DFT results

r²SCAN run on strontium superoxide [C2/c] finished: lowest q = 0 optical phonon frequency ν_opt (minus sign if imaginary) = 63.82 cm⁻¹
MACE-MPA-0 (machine-learned potential) run on Sc3Ag2Zn [P4/mmm], on the lattice of Sc3Cu2Zn finished: lowest q = 0 optical phonon frequency ν_opt (minus sign if imaginary) = 92.63 cm⁻¹
PET-MAD-S 1.6 (machine-learned potential) run on Ca₂AgAs [Fm3̄m] finished: lowest q = 0 optical phonon frequency ν_opt (minus sign if imaginary) = 84.12 cm⁻¹
HSE06 run on D019 WCo3 [P63/mmc], -2% biaxial strain in the (0001) plane (remark: doubtful) finished: lowest q = 0 optical phonon frequency ν_opt (minus sign if imaginary) = 114.5 cm⁻¹
GAM run on CuHg₂GaSe₄ [I4̄], +0.75% shear strain between [110] and [001] finished: lowest q = 0 optical phonon frequency ν_opt (minus sign if imaginary) = 31.65 cm⁻¹
HISS run on MoRuNiAl [F4̄3m] (remark: doubtful) finished: lowest q = 0 optical phonon frequency ν_opt (minus sign if imaginary) = 147.6 cm⁻¹
rVV10 run on HgTlF₆ [P1̄] finished: lowest q = 0 optical phonon frequency ν_opt (minus sign if imaginary) = 62.06 cm⁻¹
MACE-MPA-0 (machine-learned potential) run on InSb-IV [Cmcm], -1.2% uniaxial strain along [001] (remark: doubtful: it relaxed to a cell whose proportions differ from the given one's by over 8%) finished: lowest q = 0 optical phonon frequency ν_opt (minus sign if imaginary) = 16.19 cm⁻¹
HSE06 run on Nb₂FePtSn₂ [I4̄2d], +3% biaxial strain in the (100) plane, other dimensions held finished: lowest q = 0 optical phonon frequency ν_opt (minus sign if imaginary) = 78.64 cm⁻¹
GGA-PBEsol run on TiTaInC [P6₃mc] finished: lowest q = 0 optical phonon frequency ν_opt (minus sign if imaginary) = 61.26 cm⁻¹, ρph(300 K) in the ab plane = 21.78 micro-ohm cm, c-axis electron-phonon resistivity at 300 K = 22.49 micro-ohm cm, electron-phonon coupling parameter = 0.224, electronic mean free path at T = 300 K = 13.64 nm
r²SCAN run on In₄As₂NP [Cm], +2% uniaxial strain along [001] finished: lowest q = 0 optical phonon frequency ν_opt (minus sign if imaginary) = 37.45 cm⁻¹
HSE06 run on ZrGaIn₂ [I4/mmm] finished: lowest q = 0 optical phonon frequency ν_opt (minus sign if imaginary) = 88.27 cm⁻¹
GGA-PBEsol run on Li₂AgAuZrS₄ [I222] finished: lowest q = 0 optical phonon frequency ν_opt (minus sign if imaginary) = 24.11 cm⁻¹, average ε∞ = 5.987, long-wavelength index of refraction (isotropic average) = 2.447
GGA-PBEsol run on CsLuSe₂ [P3̄m1] finished: lowest q = 0 optical phonon frequency ν_opt (minus sign if imaginary) = 44.19 cm⁻¹, orientation-averaged phonon thermal conductivity at 300 K = 2.281 W/m-K, basal-plane (⊥ c) lattice thermal conductivity at T = 300 K = 2.649 W/m-K, c-axis κ_lat at 300 K = 1.546 W/m-K, mean phonon thermal conductivity κph at 300 K, excluding phonon-isotope scattering = 2.301 W/m-K
r²SCAN run on Ti₃Cu₂ [I4/mmm], at 2 GPa finished: lowest q = 0 optical phonon frequency ν_opt (minus sign if imaginary) = 154.9 cm⁻¹
GGA-PBEsol run on CaNiF₆ [R3̄] finished: lowest q = 0 optical phonon frequency ν_opt (minus sign if imaginary) = 112.8 cm⁻¹, average ε∞ = 3.064, long-wavelength index of refraction (isotropic average) = 1.750
r²SCAN+rVV10 run on SnSc₄S₇ [P3̄m1] finished: lowest q = 0 optical phonon frequency ν_opt (minus sign if imaginary) = 19.98 cm⁻¹
GGA-PBEsol run on rock-salt lead monosulfide, +1% uniaxial strain along [110] finished: lowest q = 0 optical phonon frequency ν_opt (minus sign if imaginary) = 58.86 cm⁻¹
HSEsol run on tetragonal SrCuO₂, +2.25% uniaxial strain along [100], other dimensions held finished: lowest q = 0 optical phonon frequency ν_opt (minus sign if imaginary) = 151.3 cm⁻¹
rVV10 run on C3H20N4S10 [Fmm2], at 1 GPa finished: lowest q = 0 optical phonon frequency ν_opt (minus sign if imaginary) = 18.94 cm⁻¹
PET-MAD-S 1.6 (machine-learned potential) run on KNaCd₂Bi₂ [P4mm], on the lattice of KNaMg2Bi2 finished: lowest q = 0 optical phonon frequency ν_opt (minus sign if imaginary) = 31.15 cm⁻¹
PET-OMAD-S (machine-learned potential) run on CaAuAl [P4/nmm] finished: lowest q = 0 optical phonon frequency ν_opt (minus sign if imaginary) = 71.78 cm⁻¹
GGA-PBEsol run on GaAl₂P₃ [P3m1], +1% uniaxial strain along [0001] finished: lowest q = 0 optical phonon frequency ν_opt (minus sign if imaginary) = 80.66 cm⁻¹, orientation-averaged phonon thermal conductivity at 300 K = 43.84 W/m-K, basal-plane (⊥ c) lattice thermal conductivity at T = 300 K = 49.60 W/m-K, c-axis κ_lat at 300 K = 32.32 W/m-K, mean phonon thermal conductivity κph at 300 K, excluding phonon-isotope scattering = 44.86 W/m-K
LDA run on Sc₂InS [R3̄m] finished: lowest q = 0 optical phonon frequency ν_opt (minus sign if imaginary) = 106.5 cm⁻¹